First-principles data

Nd3CuGeS7 [P63], at 600 K
functional: r²SCAN
median mean free path (MFP) of heat-conducting phonons: 25 nm
κ-weighted median phonon speed: 2.5 km/s
median relaxation time τ of the heat carriers: 8.5 ps